First-principles data

compound & theory & remark & calculated optical gap E_opt from Tauc extrapolation [eV] \\
\hline
amorphous Si49Ga21Te30 & r2SCAN with HSE06's shift & a learned potential made the glass; this method failed a lab check: Tauc gap, between like materials & 0.931 \\